{"formula": "Ti2V4O9", "sg": "P-3c1", "case": "transition: Néel", "xc": "HSE06 fit to orders, Monte Carlo", "Néel temperature TN from a fit to HSE06 energies of magnetic orderings [K]": 355}